Within HSE06, Mg substituting for Al, Ga or In at the In₀.₅Al₀.₅P/In₀.₅Ga₀.₅P(001) interface (1.55 x 10^14 cm^-2) is found to have a segregation energy (from the interior of In0.5Ga0.5P) of 0.03 eV, a segregation energy (from the interior of In0.5Al0.5P) of -0.11 eV and a partition energy (inside In0.5Al0.5P less inside In0.5Ga0.5P) of 0.14 eV.